Simulation summary

CsTa2S4 (Pnnm) / r2SCAN+rVV10 / average volume of cesium atoms by Bader partitioning 34.7 Å^3 / average volume of tantalum atoms by Bader partitioning 13.1 Å^3 / average volume of sulfur atoms by Bader partitioning 25.1 Å^3
Ti<sub>2</sub>TaAg (#123) / DFT-r2SCAN / average volume of titanium atoms by Bader partitioning 12.3 Å^3 / average volume of tantalum atoms by Bader partitioning 23.2 Å^3 / average volume of silver atoms by Bader partitioning 22.0 Å^3
neodymium aluminium borate (#15) / DFT-r2SCAN / average volume of neodymium atoms by Bader partitioning 15.7 Å^3 / average volume of aluminum atoms by Bader partitioning 3.2 Å^3 / average volume of boron atoms by Bader partitioning 1.4 Å^3 / average volume of oxygen atoms by Bader partitioning 12.8 Å^3
ZnMnO2 (I-42d) / r2SCAN+U / average volume of zinc atoms by Bader partitioning 10.6 Å^3 / average volume of manganese atoms by Bader partitioning 11.8 Å^3 / average volume of oxygen atoms by Bader partitioning 13.8 Å^3
FrPbBiCl<sub>6</sub> (#149) / r2SCAN+rVV10 / average volume of francium atoms by Bader partitioning 45.1 Å^3 / average volume of lead atoms by Bader partitioning 24.6 Å^3 / average volume of bismuth atoms by Bader partitioning 20.5 Å^3 / average volume of chlorine atoms by Bader partitioning 36.1 Å^3
Ag<sub>2</sub>ScF<sub>5</sub> (#62) / DFT-r2SCAN / average volume of silver atoms by Bader partitioning 17.5 Å^3 / average volume of scandium atoms by Bader partitioning 8.1 Å^3 / average volume of fluorine atoms by Bader partitioning 12.2 Å^3
ZrSiP<sub>2</sub> (#6) / DFT-r2SCAN / average volume of zirconium atoms by Bader partitioning 13.1 Å^3 / average volume of silicon atoms by Bader partitioning 11.5 Å^3 / average volume of phosphorus atoms by Bader partitioning 21.7 Å^3
Ta<sub>4</sub>V<sub>2</sub>Au<sub>3</sub>C<sub>3</sub> (#15) / DFT-r2SCAN / average volume of tantalum atoms by Bader partitioning 12.7 Å^3 / average volume of vanadium atoms by Bader partitioning 9.3 Å^3 / average volume of gold atoms by Bader partitioning 21.7 Å^3 / average volume of carbon atoms by Bader partitioning 11.0 Å^3